[r²SCAN+rVV10] 58HfO2-29SiO2-13TiO2 glass (mol%) (remark: a learned potential made the glass): harmonic heat capacity (100 K) = 0.141 J/(g K), harmonic heat capacity (150 K) = 0.213 J/(g K), harmonic heat capacity (200 K) = 0.271 J/(g K), harmonic heat capacity (250 K) = 0.316 J/(g K), harmonic heat capacity (300 K) = 0.351 J/(g K), harmonic heat capacity (400 K) = 0.399 J/(g K)
[r²SCAN+rVV10] 65Ta2O5-35Al2O3 glass (mol%) (remark: a learned potential made the glass): harmonic heat capacity (500 K) = 0.420 J/(g K), harmonic heat capacity (600 K) = 0.438 J/(g K)
[r²SCAN+rVV10] Hf0.82Zr0.1La0.08O0.94N0.68 glass (remark: a learned potential made the glass): harmonic heat capacity (500 K) = 0.306 J/(g K), harmonic heat capacity (600 K) = 0.316 J/(g K)
[r²SCAN+rVV10] amorphous In50Al27Sn23 oxide (remark: a learned potential made the glass): harmonic heat capacity (500 K) = 0.490 J/(g K), harmonic heat capacity (600 K) = 0.508 J/(g K)
[r²SCAN+rVV10] Si68H32 glass (1.885 g/cm3) (remark: a learned potential made the glass; the alloy has partly unmixed): harmonic heat capacity (500 K) = 1.03 J/(g K), harmonic heat capacity (600 K) = 1.08 J/(g K)
[r²SCAN+rVV10] amorphous Hf75Nb25 oxide (remark: a learned potential made the glass): harmonic heat capacity (500 K) = 0.362 J/(g K), harmonic heat capacity (600 K) = 0.375 J/(g K)
[r²SCAN+rVV10] amorphous Ti51Al31Zr18 oxide (remark: a learned potential made the glass): harmonic heat capacity (100 K) = 0.212 J/(g K), harmonic heat capacity (150 K) = 0.356 J/(g K), harmonic heat capacity (200 K) = 0.475 J/(g K), harmonic heat capacity (250 K) = 0.567 J/(g K), harmonic heat capacity (300 K) = 0.636 J/(g K), harmonic heat capacity (400 K) = 0.727 J/(g K)
[r²SCAN+rVV10] amorphous Ca40Si38Al22 oxide (remark: a learned potential made the glass): harmonic heat capacity (100 K) = 0.289 J/(g K), harmonic heat capacity (150 K) = 0.445 J/(g K), harmonic heat capacity (200 K) = 0.568 J/(g K), harmonic heat capacity (250 K) = 0.664 J/(g K), harmonic heat capacity (300 K) = 0.741 J/(g K), harmonic heat capacity (400 K) = 0.851 J/(g K)
[DFT-r2SCAN] Ta40W40Si20 glass (remark: a learned potential made the glass): harmonic heat capacity (100 K) = 0.105 J/(g K), harmonic heat capacity (150 K) = 0.129 J/(g K), harmonic heat capacity (200 K) = 0.141 J/(g K), harmonic heat capacity (250 K) = 0.149 J/(g K), harmonic heat capacity (300 K) = 0.153 J/(g K), harmonic heat capacity (400 K) = 0.158 J/(g K)
[r²SCAN+rVV10] Ge15S70Te15 glass (remark: a learned potential made the glass): harmonic heat capacity (100 K) = 0.265 J/(g K), harmonic heat capacity (150 K) = 0.336 J/(g K), harmonic heat capacity (200 K) = 0.380 J/(g K), harmonic heat capacity (250 K) = 0.408 J/(g K), harmonic heat capacity (300 K) = 0.426 J/(g K), harmonic heat capacity (400 K) = 0.445 J/(g K)
[r²SCAN+rVV10] Si63C23H14 glass (2.222 g/cm3) (remark: a learned potential made the glass): harmonic heat capacity (100 K) = 0.252 J/(g K), harmonic heat capacity (150 K) = 0.431 J/(g K), harmonic heat capacity (200 K) = 0.581 J/(g K), harmonic heat capacity (250 K) = 0.699 J/(g K), harmonic heat capacity (300 K) = 0.790 J/(g K), harmonic heat capacity (400 K) = 0.913 J/(g K)
[DFT-r2SCAN] W56Cu39P5 glass (remark: a learned potential made the glass; some cells are partly ordered): harmonic heat capacity (500 K) = 0.189 J/(g K), harmonic heat capacity (600 K) = 0.190 J/(g K)
[r²SCAN+rVV10] 40.3Ta2O5-38.7TiO2-12.1La2O3-8.9Nb2O5 glass (mol%) (remark: a learned potential made the glass): harmonic heat capacity (500 K) = 0.422 J/(g K), harmonic heat capacity (600 K) = 0.437 J/(g K)
[r²SCAN+rVV10] amorphous Hf67Al22Ti11 oxide (remark: a learned potential made the glass): harmonic heat capacity (100 K) = 0.127 J/(g K), harmonic heat capacity (150 K) = 0.196 J/(g K), harmonic heat capacity (200 K) = 0.252 J/(g K), harmonic heat capacity (250 K) = 0.295 J/(g K), harmonic heat capacity (300 K) = 0.327 J/(g K), harmonic heat capacity (400 K) = 0.370 J/(g K)
[DFT-r2SCAN] Co82B13Fe5 glass (remark: a learned potential made the glass): harmonic heat capacity (100 K) = 0.230 J/(g K), harmonic heat capacity (150 K) = 0.319 J/(g K), harmonic heat capacity (200 K) = 0.370 J/(g K), harmonic heat capacity (250 K) = 0.401 J/(g K), harmonic heat capacity (300 K) = 0.420 J/(g K), harmonic heat capacity (400 K) = 0.442 J/(g K)
[DFT-r2SCAN] amorphous Ti65P18Al17 (remark: a learned potential made the glass): harmonic heat capacity (100 K) = 0.271 J/(g K), harmonic heat capacity (150 K) = 0.396 J/(g K), harmonic heat capacity (200 K) = 0.468 J/(g K), harmonic heat capacity (250 K) = 0.510 J/(g K), harmonic heat capacity (300 K) = 0.536 J/(g K), harmonic heat capacity (400 K) = 0.564 J/(g K)